- cubic Ti₃LuN₄ in Pm-3m: PW91 (remark: doubtful: it includes the strain energy of another functional's geometry) excess enthalpy over a mechanical mixture of Fm-3m LuN and Fm-3m TiN 125.4 meV per atom